{"compound": "SrNi3Ir2", "space_group": "Cmcm", "method": "DFT-r2SCAN", "unit cell volume [Å³]": 404.2, "number of atoms in the cell": 24}
{"compound": "Ag2P3O9", "space_group": "P63/mcm", "method": "DFT-r2SCAN", "unit cell volume (Z = 2) [Å³]": 369.3}
{"compound": "LaCuF6", "space_group": "R-3m", "method": "BLYP", "remark": "doubtful", "volume of the unit cell (hexagonal axes, 24 atoms) [Å³]": 308.1}
{"compound": "Ti2O3", "space_group": "I41/amd", "method": "r2SCAN+U", "cell volume (Z = 8) [Å³]": 432.8}
{"compound": "PrMoC2", "space_group": "Pnma", "method": "DFT-r2SCAN", "unit cell volume [Å³]": 233.8, "number of atoms in the cell": 16}
{"compound": "Hf2Ni2Bi", "space_group": "Cmmm", "method": "DFT-r2SCAN", "unit cell volume (10 atoms) [Å³]": 181.5}
{"compound": "Cd3Sn2Te5", "space_group": "C2/m", "method": "DFT-r2SCAN", "unit cell volume (Z = 2) [Å³]": 592.1, "volume per atom [Å³]": 29.61}
{"compound": "LaPd7As2", "space_group": "I4/mmm", "method": "DFT-PBEsol", "cell volume (Z = 2) [Å³]": 341.9}
{"compound": "orthorhombic BaVS3", "space_group": "Cmc21", "method": "r2SCAN+rVV10", "conventional cell volume [Å³]": 448.2, "number of formula units Z": 4}
{"compound": "Ni3Al15Ge4", "space_group": "Im-3m", "method": "DFT-r2SCAN", "volume of the conventional unit cell (88 atoms) [Å³]": 1470}
{"compound": "bcc Li", "method": "DFT (LDA)", "volume of the unit cell [Å³]": 38.00, "number of atoms in the cell": 2, "volume per atom [Å³]": 19.00}
{"compound": "Tl2Ba4Cu2O9", "space_group": "Pmmm", "method": "DFT-r2SCAN", "unit cell volume (17 atoms) [Å³]": 291.0}
{"compound": "zinc-blende AlAs", "space_group": "F-43m", "method": "DFT-PBEsol", "unit cell volume [Å³]": 183.2, "number of formula units Z": 4}
{"compound": "Zn3Co2Al4O12", "space_group": "C2/m", "method": "r2SCAN+U", "cell volume V (Z = 4) [Å³]": 789.6}
{"compound": "MgY3O", "space_group": "Pm-3m", "method": "SCAN+rVV10", "unit cell volume (5 atoms) [Å³]": 111.4}
{"compound": "GeSeS", "space_group": "I212121", "method": "DFT-HSE06", "cell volume (Z = 4) [Å³]": 320.5, "volume per atom [Å³]": 26.71}
{"compound": "SbB7N8", "space_group": "Cm", "method": "GFN1-xTB (tight binding)", "cell volume [Å³]": 350.9, "number of atoms in the cell": 32}
{"compound": "TlHgCl3", "space_group": "Pnma", "method": "DFT-PBEsol", "volume of the conventional unit cell (Z = 4) [Å³]": 545.6}
{"compound": "AuCuGa2O4", "space_group": "P-6m2", "method": "DFT-r2SCAN", "unit cell volume [Å³]": 91.69, "number of formula units Z": 1}
{"compound": "MgBeAl2Si2N6", "space_group": "P21", "method": "DFT-r2SCAN", "unit cell volume (24 atoms) [Å³]": 239.8}
{"compound": "TaFeCoSn", "space_group": "F-43m", "method": "DFT-r2SCAN", "unit-cell volume (Z = 4) [Å³]": 229.8}
{"compound": "Ag6Cu", "space_group": "Fmmm", "method": "DFT-r2SCAN", "volume of the conventional unit cell (28 atoms) [Å³]": 461.4, "volume per atom [Å³]": 16.48}
{"compound": "ZB GaAs", "method": "DFT (LDA)", "cell volume V [Å³]": 177.7, "number of atoms in the cell": 8, "volume per atom [Å³]": 22.21}
{"compound": "YTiTa2O8", "space_group": "I-4", "method": "DFT-r2SCAN", "unit-cell volume [Å³]": 273.7, "number of atoms in the cell": 24}
{"compound": "ZnIn2GeN4", "space_group": "I-42m", "method": "DFT (LDA)", "cell volume [Å³]": 209.8, "number of formula units Z": 2}
{"compound": "NaAlF4", "space_group": "Cmcm", "method": "DFT-r2SCAN", "unit cell volume (Z = 4) [Å³]": 283.4}
{"compound": "PdNiSi2", "space_group": "Cm", "method": "DFT-PBEsol", "cell volume (Z = 2) [Å³]": 102.2, "volume per atom [Å³]": 12.78}
{"compound": "Hf2MoC3", "space_group": "C2/m", "method": "DFT-r2SCAN", "conventional cell volume (Z = 2) [Å³]": 140.0}
{"compound": "Pd3PtSi4", "space_group": "Pm", "method": "DFT-r2SCAN", "unit-cell volume [Å³]": 118.8, "number of formula units Z": 1}
{"compound": "BiF3", "space_group": "R-3", "method": "r2SCAN+D4", "unit-cell volume (hexagonal axes, 24 atoms) [Å³]": 521.8, "volume per atom [Å³]": 21.74}
{"compound": "Li4Se3S", "space_group": "P3m1", "method": "DFT-PBEsol", "volume of the unit cell [Å³]": 144.1, "number of formula units Z": 1}
{"compound": "hexagonal KLiSO4", "method": "DFT-r2SCAN", "unit cell volume (14 atoms) [Å³]": 197.0}